DFT results

r2SCAN meta-GGA run on cubic Ta3Al2C (P4132) finished: cell volume = 351.6 Å³, number of atoms in the cell = 24
EAM (force field) run on FePt3 (P4/mmm) finished: cell volume (Z = 1) = 55.68 Å³
WC run on tetragonal Rb2CdF2Cl2 (I4/mmm) finished: cell volume (14 atoms) = 329.2 Å³
optB88-vdW run on orthorhombic K2MgZnAu2Se4 (C222) finished: cell volume = 537.0 Å³, number of formula units Z = 2
r2SCAN meta-GGA run on monoclinic Ag2CdFe2S5 (Cc) finished: cell volume = 872.4 Å³, number of atoms in the cell = 40
r2SCAN+rVV10 run on orthorhombic MgMnPt2 (Cmmm) finished: cell volume = 120.6 Å³, number of atoms in the cell = 8, volume per atom = 15.07 Å³
DFT-LDA run on tetragonal Mn3FePt12 (P4/mmm) finished: cell volume (Z = 1) = 227.4 Å³
DFT (PBE) run on cubic BaCaYBiO6 (F-43m) finished: cell volume (Z = 4) = 635.7 Å³
HSE06 hybrid DFT run on tetragonal WRu2Ni (I4/mmm) finished: cell volume (Z = 2) = 106.0 Å³
MACE-MPA-0 (machine-learned potential) run on Hg4S3Se (P3m1) finished: cell volume = 449.3 Å³, number of formula units Z = 2
r2SCAN meta-GGA run on cubic YMg7 (P-43m) finished: cell volume (Z = 4) = 774.7 Å³
DFT (PBE) run on zincblende GaAs (F-43m) finished: cell volume = 190.1 Å³, number of formula units Z = 4
r2SCAN meta-GGA run on zincblende ZnSe finished: cell volume (8 atoms) = 181.8 Å³
MACE-MPA-0 (machine-learned potential) run on tetragonal ZrTi2N3 (I4/mmm) finished: cell volume (12 atoms) = 127.9 Å³, volume per atom = 10.66 Å³
PBE+D3(BJ) run on orthorhombic MoSeTe (Pmn21) finished: cell volume (Z = 4) = 262.9 Å³
PET-OMat-S (machine-learned potential) run on orthorhombic Rb3NbSe2Te2 (Fmm2) finished: cell volume = 1346 Å³, number of formula units Z = 4, volume per atom = 42.07 Å³
DFT (PBEsol) run on rhombohedral Ca2NI (R-3m) finished: cell volume (hexagonal axes, Z = 3) = 264.2 Å³
PBE+D3(BJ) run on hexagonal WReS4 (P-6m2) finished: cell volume (Z = 1) = 102.9 Å³
r2SCAN+D3(BJ) run on hexagonal SnZnSe2 (P63mc) finished: cell volume (Z = 2) = 219.2 Å³
MACE-MPA-0 (machine-learned potential) run on tetragonal MgNiN (P4/mmm) finished: cell volume = 35.15 Å³, number of formula units Z = 1
r2SCAN meta-GGA run on trigonal TiAg (P-3m1) finished: cell volume = 69.29 Å³, number of atoms in the cell = 4
DFT (PBEsol) run on LuTiB4 (Immm) finished: cell volume (Z = 2) = 115.3 Å³
rigid-ion Morse (force field) run on tetragonal SrLi2O2 (I41/amd) finished: cell volume = 277.5 Å³, number of atoms in the cell = 20
DFT-LDA run on monoclinic TaMoSe4 (P2/m) finished: cell volume = 119.9 Å³, number of formula units Z = 1
DFT (PBE) run on Y2ScInN4 (Pmmm) finished: cell volume = 108.9 Å³, number of atoms in the cell = 8, volume per atom = 13.62 Å³
r2SCAN+rVV10 run on orthorhombic CuBe2AlTe4 (Pmn21) finished: cell volume = 396.0 Å³, number of formula units Z = 2
r2SCAN meta-GGA run on tetragonal Y5ScMg4 (P4/mmm) finished: cell volume = 280.7 Å³, number of atoms in the cell = 10
DFT-LDA run on cubic Sc3Sn (Pm-3m) finished: cell volume = 84.34 Å³, number of formula units Z = 1
r2SCAN meta-GGA run on tetragonal LaOsGe3 (I4mm) finished: cell volume = 201.7 Å³, number of formula units Z = 2, volume per atom = 20.17 Å³
DFT (PBE) run on WPt (P4/mmm) finished: cell volume = 31.14 Å³, number of atoms in the cell = 2, volume per atom = 15.57 Å³
r2SCAN meta-GGA run on cubic Ca3AsN finished: cell volume (Z = 1) = 106.4 Å³
DFT (PBEsol) run on monoclinic Ca3RhCu (P21/m) finished: cell volume (Z = 2) = 238.0 Å³